PtGeSe [Pca21, orthorhombic] was studied in r2SCAN, where its lattice thermal conductivity in its best direction at 300 K by the Boltzmann equation in r2SCAN equals 17.17 W/(m K) and its rise in the lattice thermal conductivity in r2SCAN at 300 K with one isotope of each element equals 3.2 %.